Crystal; Symmetry; Case; Functional; Remark; Result
CaPd3Al; Cm, monoclinic; -; r2SCAN; -; "imaginary part of the interband dielectric function at 0.5 eV 56; imaginary part of the interband dielectric function at 0.75 eV 38; imaginary part of the interband dielectric function at 1 eV 32; imaginary part of the interband dielectric function at 1.25 eV 27; imaginary part of the interband dielectric function at 1.5 eV 22; imaginary part of the interband dielectric function at 2 eV 15"
pyrite-type nickel diphosphide; -; mobile holes (h⁺); HSE06+SOC; -; "highest power factor normalised by the relaxation time at 300 K 26 ×10¹⁰ W/(m K² s); highest power factor normalised by the relaxation time at 600 K 89 ×10¹⁰ W/(m K² s); highest power factor normalised by the relaxation time at 900 K 150 ×10¹⁰ W/(m K² s)"
Ba2AlCrTe5; Cmc2_1, orthorhombic; -; r²SCAN+rVV10; -; "average Ba Bader charge 1.39 e; average Al Bader charge 1.99 e; average Cr Bader charge 1.07 e; average Te Bader charge -1.17 e"
Sr2AuGa7; P-4m2, tetragonal; -; r2SCAN; -; "electric field gradient V_zz at Sr -1.60 ×10²¹ V/m²; Sr quadrupolar asymmetry parameter η_Q 0.63; unsigned quadrupole coupling constant (QCC) of Sr 11.8 MHz; frequency of the uppermost Sr NQR line 1.90 MHz"
RuIrF6; P312, trigonal; -; r2SCAN; -; "electric field gradient V_zz at Ru 17.7 ×10²¹ V/m²; Ru quadrupolar asymmetry parameter η_Q 0.00; unsigned quadrupole coupling constant (QCC) of Ru 196 MHz; frequency of the uppermost Ru NQR line 58.9 MHz; electric field gradient V_zz at F 17.1 ×10²¹ V/m²; F quadrupolar asymmetry parameter η_Q 0.44"
AgCu3In4Te8; P1; interstitial Cu; a hydrogen-like model (on r²SCAN+rVV10's band mass); a hydrogen-like estimate; "donor ionization energy 0.01 eV; depth of the deepest CTL from the closest band edge 0.01 eV"
GaAlB2P4; Cm, monoclinic; (010) face, 5.2 Å thick layer; r2SCAN; -; surface energy 1.1 J/m^2
La3Mg2Ga9; Immm; -; r2SCAN; -; "average La Bader charge 1.31 e; average Mg Bader charge 1.47 e; average Ga Bader charge -0.76 e"
magnesium germanium nitride; R-3m, rhombohedral; uniaxial strain ∥ [1-100]: -0.5%; PBEsol; -; volume per atom 9 Å3/atom
TlTiSbO6; P312; -; r2SCAN; -; "m_e* in the ab plane 0.33 m0; electron effective mass along the c axis 0.31 m0"
HfCuIn; P-62m, hexagonal; +1.5% (0001) biaxial strain, out-of-plane dimension fixed; PBEsol; -; "density of electronic states g(E) within roughly 0.2 eV on either side of the Fermi level 0.398 states/eV per atom; energy difference ΔE with respect to the unstrained lattice 6.560 meV atom⁻¹; mean in-plane stress σ_∥ (positive = tensile) 4.043 GPa"
AcNiZn; P-6m2, hexagonal; -; r2SCAN; -; "bare intraband plasma frequency ħω_p 4.81 eV; minimum unscreened plasma energy over polarizations 4.05 eV; lowest plasmon frequency 11.71 eV; negative of the ratio of the real to the imaginary part of the permittivity at 633 nm 0.55; fraction of incident sunlight absorbed by an opaque specimen 32 %; T_vis of a 10 nm film 23 %"
Li4SrBi2; R-3m, rhombohedral; (11-20) face, 7.2 Å thick layer; HSE06; -; surface electron affinity 3.4 eV
MnPd4Ag; C2/m, monoclinic; -; r2SCAN; -; "Mn 3d PDOS per atom integrated over occupied states 5.4; mean energy of the filled manganese 3d states measured from the Fermi level -3.09 eV; Pd 4d PDOS per atom integrated over occupied states 9.4; mean energy of the filled palladium 4d states measured from the Fermi level -2.41 eV; Ag 4d PDOS per atom integrated over occupied states 9.8; mean energy of the filled silver 4d states measured from the Fermi level -4.57 eV"
V4Ru8Ga3Si; Pmmm; -1% uniaxial strain along [010]; r2SCAN; -; volume per atom 13 Å3/atom
Sc9C2Bi3; P-3m1, trigonal; -; r2SCAN; -; D(E_F) 0.72 per eV per atom
yttrium oxytungstate; P2_12_12_1, orthorhombic; oxygen-site fluorine (F(O)), position 4a, x/a = 0.08, y/b = 0.84, z/c = 0.03; r²SCAN with HSE06 band edges; -; "(0/+) level relative to the valence band maximum 4.10 eV; (0/+) level's depth below the conduction band minimum 0.88 eV"
MoMnFeAl; P4mm, tetragonal; -; MS1; -; volume per atom 12 Å3/atom
RbIBr3; Pmmn, orthorhombic; -; r²SCAN+rVV10; -; "imaginary part of the interband dielectric function at 3 eV 4.0; imaginary part of the interband dielectric function at 5 eV 0.56"
C12H11NO3S2; P-1, triclinic; -; r²SCAN+rVV10; -; "m_e* at 5° from b 0.72 m0; electron effective mass in a direction tilted 15 degrees from the a axis 3.2 m0; electron mass 7° off the ab-plane normal 20 m0"
Cd2Zn2S3Te; P3m1, trigonal; -; MACE-MPA-0 (machine-learned potential); without LO-TO splitting; highest-frequency Γ mode without LO–TO splitting 302 1/cm
Li2AlF6; P-3m1, trigonal; -; HSE06; -; lowest optical phonon frequency at Γ (imaginary shown as negative) 35.84 1/cm
Sr5Al9; R-3m, rhombohedral; -; r2SCAN; -; "resistivity temperature coefficient α at 300 K 0.38 % per K; electrical resistivity at 77 K 5.3 micro-ohm cm; 300 K resistivity of a 8 nm line along the most conductive of the three axes 47 micro-ohm cm; current-weighted MFP at 300 K 6.4 nm; Drude relaxation time at 300 K 12 fs; electronic part of the thermal conductivity at 300 K derived from the electrical resistivity via the W–F law 18 W/mK"
BeZn4SeTe4; Imm2, orthorhombic; under biaxial strain of -0.75% in the (001) plane; r2SCAN; -; calculated electronic band gap 1.9 eV
RhZn5; Immm; -; r2SCAN; -; "spectral reflectance R(λ) at 450 nm 51 %; spectral reflectance R(λ) at 550 nm 48 %; spectral reflectance R(λ) at 633 nm 47 %; spectral reflectance R(λ) at 650 nm 47 %"
ScZr2In; P4/mmm; -; r2SCAN; -; "partial DOS of Sc 3d states at E_F per eV and Sc atom 0.82; partial DOS of Zr 4d states at E_F per eV and Zr atom 1.10; partial DOS of In 5s states at E_F per eV and In atom 0.006; partial DOS of In 5p states at E_F per eV and In atom 0.15"
MgIrCuZn; F-43m; -; r2SCAN; elastically unstable; "elastic constant C11 137 GPa; elastic constant C12 148 GPa; elastic constant C44 93.5 GPa"
TaZrVN3; P-6, hexagonal; in the unit cell of TaNbVN3; r2SCAN; -; (ρλ)_c 13.07 10⁻¹⁶ Ω m²
Sr5Au4Ge; P4/mmm, tetragonal; -; r2SCAN; -; D(E_F) 0.59 per eV per atom
PbMn7O12; Im-3, cubic; (110) face; RPBE; -; RPBE ΔE_ads(*N) 2.17 eV
SrZnPF; P4/nmm; electrons; r²SCAN+SOC; -; "S (600 K, doping 1e+18 cm⁻³) -473 uV/K; S (600 K, doping 1e+19 cm⁻³) -278 uV/K; S (600 K, doping 1e+20 cm⁻³) -105 uV/K"
Ca2IrZn; R3m, rhombohedral; -; r²SCAN+rVV10; -; "monolayer thickness excluding van der Waals radii 3.50 Å; lattice strain on going from bulk to free-standing monolayer 0.5 %; interlayer d-spacing of the bulk 7.02 Å; closest interlayer contact distance 4.21 Å"